Computed values

Calculations on BiSb3Ge2O10 [P1] with DFT (PBEsol) yield a m$_{e}$* of 0.57 m_0. Calculations on orthorhombic ordered Hg$_{0.5}$Zn$_{0.5}$Se [No. 31] with r²SCAN+rVV10 yield a m$_{e}$* of 0.06 m_0. Calculations on Sr2AsI [R-3m] with mBJ yield a m$_{e}$* of 0.50 m_0. With r²SCAN+U, we obtain for cubic FeCuK$_{2}$Cl$_{6}$ [No. 225] a m$_{e}$* of 0.94 m_0. With hybrid DFT (HSE06), we obtain for monoclinic GaGdO$_{3}$ [No. 12] a m$_{e}$* of 0.38 m_0. Calculations on monoclinic MnBaNaCl$_{6}$ [No. 5] with r²SCAN+U+rVV10 yield a m$_{e}$* of 7.10 m_0. With DFT (r2SCAN), we obtain for monoclinic HgTlRbS$_{2}$ [No. 13] a m$_{e}$* of 0.45 m_0. Calculations on orthorhombic Ag$_{3}$AsF$_{8}$ [No. 21] with r²SCAN+rVV10 yield a m$_{e}$* of 0.72 m_0. With r²SCAN+rVV10, we obtain for K2Tl2PbCl6 [C2/m] a m$_{e}$* of 0.66 m_0. With rVV10, we obtain for triclinic C$_{7}$H$_{16}$F$_{3}$NO$_{3}$S [No. 2] (P = 2 GPa) a m$_{e}$* of 1.21 m_0. With DFT (PBEsol), we obtain for monoclinic V$_{2}$GaInO$_{8}$ [No. 12] a m$_{e}$* of 2.79 m_0. With r²SCAN+rVV10, we obtain for tetragonal SmTl$_{9}$Te$_{6}$ [No. 87] a m$_{e}$* of 0.22 m_0. Calculations on rhombohedral NaAgC$_{2}$O$_{6}$ [No. 148] with DFT (r2SCAN) yield a m$_{e}$* of 7.60 m_0. With DFT-LDA, we obtain for monoclinic Al$_{4}$In$_{2}$Se$_{3}$S$_{3}$ [No. 8] a m$_{e}$* of 0.34 m_0. With DFT (r2SCAN), we obtain for tetragonal InAgCaF$_{6}$ [No. 102] a m$_{e}$* of 0.56 m_0. Calculations on tetragonal MgLa$_{2}$N$_{2}$Cl$_{2}$ [No. 139] with DFT (r2SCAN) yield a m$_{e}$* of 0.71 m_0. Calculations on rhombohedral NiMnF$_{6}$ [No. 148] with sX-LDA yield a m$_{e}$* of 2.66 m_0. Calculations on orthorhombic MnGdTlSe$_{3}$ [No. 63] with r²SCAN+rVV10 yield a m$_{e}$* of 4.10 m_0. With r²SCAN+rVV10, we obtain for monoclinic URbO$_{3}$I [No. 11] a m$_{e}$* of 21.00 m_0. Calculations on orthorhombic SnAg$_{2}$BaS$_{4}$ [No. 23] with DFT (r2SCAN) yield a m$_{e}$* of 0.33 m_0. With DFT (PBEsol), we obtain for Ca3NSb [P63/mmc] a m$_{e}$* of 0.43 m_0. Calculations on rhombohedral Pu$_{3}$DyNa$_{4}$S$_{8}$ [No. 166] with DFT (r2SCAN) yield a m$_{e}$* of 8.30 m_0. Calculations on monoclinic PbAtI [No. 8] with r²SCAN+rVV10 yield a m$_{e}$* of 0.28 m_0. Calculations on Sr2WMoO6 [P21/c] with r²SCAN+U yield a m$_{e}$* of 3.20 m_0.